C12H10Br4Hg2N4 (#2) by r2SCAN + spin-orbit coupling (remark: The holes are so heavy that they may hop rather than move in bands, which the calculation assumes) => intrinsic carrier concentration at 900 K 7.3e+15 per cm³
Cs2SnAs2 (Ibam) by r2SCAN + spin-orbit coupling (remark: The undoped crystal's own electrons and holes change the coefficient by 10 μV/K or more up to 10¹⁸ per cm³ at 900 K, and the second set's often at heavier doping and lower temperature too. Those values hang on the gap, and on giving electrons and holes the same relaxation time. r2SCAN usually makes a gap too narrow. HSE06 gives these bands a gap of 1.68 eV) => intrinsic carrier concentration at 900 K 8.4e+16 per cm³
NbSrO2N (#46) by HSE06 + spin-orbit coupling => intrinsic carrier concentration at 900 K 2.6e+16 per cm³
TiS2 (P63mc) by r2SCAN + spin-orbit coupling (remark: The undoped crystal's own electrons and holes change the coefficient by 10 μV/K or more up to 10¹⁸ per cm³ at 300 K, up to 10²⁰ at 600 K and up to 10²⁰ at 900 K, and the second set's often at heavier doping and lower temperature too. Those values hang on the gap, and on giving electrons and holes the same relaxation time. r2SCAN usually makes a gap too narrow. HSE06 gives these bands a gap of 0.68 eV) => intrinsic carrier concentration at 300 K 8.8e+17 per cm³, intrinsic carrier concentration at 600 K 2e+19 per cm³, intrinsic carrier concentration at 900 K 8e+19 per cm³
enargite-type Cu3PS4 by r2SCAN + spin-orbit coupling (remark: The undoped crystal's own electrons and holes change the coefficient by 10 μV/K or more up to 10¹⁸ per cm³ at 900 K, and the second set's often at heavier doping and lower temperature too. Those values hang on the gap, and on giving electrons and holes the same relaxation time. r2SCAN usually makes a gap too narrow. HSE06 gives these bands a gap of 2.24 eV) => intrinsic carrier concentration at 900 K 6.8e+16 per cm³
Cd2CaP2 (#164) by HSE06 + spin-orbit coupling => intrinsic carrier concentration at 900 K 1.6e+15 per cm³
PbRb2Cl6 (#225) by r2SCAN + spin-orbit coupling => intrinsic carrier concentration at 900 K 2e+16 per cm³
Ba2SrCaTe4 (P2/m) by HSE06 + spin-orbit coupling => intrinsic carrier concentration at 900 K 3.3e+14 per cm³
TiCaN2 (#59) by r2SCAN + spin-orbit coupling (remark: The undoped crystal's own electrons and holes change the coefficient by 10 μV/K or more up to 10¹⁸ per cm³ at 900 K, and the second set's often at heavier doping and lower temperature too. Those values hang on the gap, and on giving electrons and holes the same relaxation time. r2SCAN usually makes a gap too narrow. HSE06 gives these bands a gap of 1.84 eV) => intrinsic carrier concentration at 600 K 1.6e+15 per cm³, intrinsic carrier concentration at 900 K 1e+17 per cm³
Li6AsS5I (#9) by r2SCAN + spin-orbit coupling => intrinsic carrier concentration at 900 K 3.2e+15 per cm³
SnLa2S5 (#55) by HSE06 + spin-orbit coupling => intrinsic carrier concentration at 300 K 9.2e+13 per cm³, intrinsic carrier concentration at 600 K 9.6e+16 per cm³, intrinsic carrier concentration at 900 K 1.4e+18 per cm³
GaCdSm (#189) by HSE06 => intrinsic carrier concentration at 300 K 3e+20 per cm³, intrinsic carrier concentration at 600 K 3.4e+20 per cm³, intrinsic carrier concentration at 900 K 4.1e+20 per cm³